* Co₃Fe (Pm3̄m): DFT (PBE) unit-cell volume (4 atoms) 44.63 Å³, volume per atom 11.16 Å³
* Ge₂Ru₃Zn (P4/mmm): DFT (PBEsol) unit-cell volume 80.28 Å³, number of formula units Z 1, volume per atom 13.38 Å³
* AuInPd2 (P4mm): r²SCAN-L unit-cell volume (Z = 1) 69.92 Å³, volume per atom 17.48 Å³
* Re2SSe2Te (P-1): PET-OMat-S+D3(BJ) (machine-learned potential) unit-cell volume 250.6 Å³, number of formula units Z 2
* monoclinic vanadium(III) oxide: DFT (r2SCAN) unit-cell volume 198.4 Å³, number of formula units Z 4, volume per atom 9.920 Å³
* RbSrTiNbO6 (Pmn21): DFT (r2SCAN) unit-cell volume 256.4 Å³, number of atoms in the cell 20
* B₆Co₆EuFe₆ (R3̄m): PBE+U unit-cell volume (hexagonal axes, 57 atoms) 586.5 Å³, volume per atom 10.29 Å³
* NaTaO₃ (sodium tantalum oxide) (R3m): DFT (r2SCAN) unit-cell volume (hexagonal axes, 15 atoms) 184.5 Å³, volume per atom 12.30 Å³
* Au₂Se₃Si (Cmc2₁): HSE06+D3 unit-cell volume 629.8 Å³, number of atoms in the cell 24
* SSeZn₂ (P4̄m2): PET-MAD-S 1.6+D3(BJ) (machine-learned potential) unit-cell volume (4 atoms) 83.14 Å³
* Sc₃Si₃Sn₂ (P6̄2m): DFT (r2SCAN) unit-cell volume (Z = 1) 160.7 Å³
* F₇TiY (Pmmn): r²SCAN+rVV10 unit-cell volume (Z = 2) 218.0 Å³
* TaNi2 (Fd-3m): revTPSS unit-cell volume 299.2 Å³, number of formula units Z 8, volume per atom 12.47 Å³
* Fe₅Si₃ (Cmmm): DFT (LDA) unit-cell volume 160.8 Å³, number of atoms in the cell 16, volume per atom 10.05 Å³
* PNS2Cl6 (Immm): HSE06+D3 unit-cell volume 498.9 Å³, number of formula units Z 2
* C₅GeSi₄ (Imm2): DFT (PBEsol) unit-cell volume 212.9 Å³, number of formula units Z 2
* ClCo₂F₃ (R3̄m): r²SCAN+U unit-cell volume (hexagonal axes, 36 atoms) 559.1 Å³
* IrLaO₃ (Pnma): DFT (r2SCAN) unit-cell volume (Z = 4) 254.6 Å³, volume per atom 12.73 Å³
* Cd₃In₂Te₆ (R3): DFT (r2SCAN) unit-cell volume (hexagonal axes) 1199 Å³, number of formula units Z 3
* CoInO4 (P21/c): hybrid DFT (HSE06) unit-cell volume 123.1 Å³, number of atoms in the cell 12
* SSe₂TeZn₄ (R3m): DFT (r2SCAN) unit-cell volume (hexagonal axes, 24 atoms) 462.2 Å³
* Hf3Zr3N (P31m): DFT (PBEsol) unit-cell volume (7 atoms) 136.6 Å³
* Al₃InP₃Sb (Pmm2): DFT (PBEsol) unit-cell volume 189.1 Å³, number of formula units Z 1
* B₂NbSZr (P3m1): DFT (r2SCAN) unit-cell volume (5 atoms) 62.30 Å³